| formula | space group | case | theory | volume change [%] |
|---|---|---|---|---|
| MoTaSi2C4 | P3m1, No. 156 | at 2 GPa | DFT-r2SCAN | -0.892 |
| K3ClBr2 | P-3m1, No. 164 | at 1 GPa | DFT-r2SCAN | -5.090 |
| MoSe2 | P-6m2 | at 4 GPa | HSE06+D3 | -7.552 |
| V2Ti2C3 | R3m, No. 160 | at 12 GPa | DFT-r2SCAN | -4.851 |
| CuMnV10Si4 | I-42m, No. 121 | at 5 GPa | DFT-r2SCAN | -2.256 |
| hcp Ar | P63/mmc, No. 194 | at 1 GPa | HSE06+D3 | -19.05 |
| SO2Cl2 | Fdd2, No. 43 | at 4 GPa | r2SCAN+D3(BJ) | -18.14 |
| tetragonal NbYO4 | I41/a, No. 88 | at 6 GPa | DFT-r2SCAN | -3.913 |